Calculated properties

davidlloydite (Zn3(AsO4)2·4H2O) was studied in r²SCAN, where its 1D u_rms(Zn) at 0 K equals 0.046 Å, its 1D u_rms(H) at 0 K equals 0.137 Å, its 1D u_rms(As) at 0 K equals 0.037 Å and its 1D u_rms(O) at 0 K equals 0.064 Å.
Within r²SCAN, strontium lanthanum oxide (Sr3La4O9) (space group R3) is found to have a constant-volume specific heat capacity at 298 K of 0.366 J/(g K).
Within r²SCAN with HSE06 band edges, Mo3Si/Si(001), with Ge segregation (remark: this method failed its lab check) is found to have an n-SBH of 0.60 eV and a p-SBH of 0.52 eV.
Within MACE-MPA-0 (machine-learned potential), the Mg-Au-Sn compound MgAu4Sn (space group F-43m) (remark: without LO-TO splitting) is found to have a highest optical phonon frequency at Γ of 192 cm^-1.